BiIn₂S₆Sb [Pmn2₁]
functional: SOGGA
alloy formation enthalpy from the Pnma parent compounds InSbS₃ and InBiS₃: 2.056 meV per atom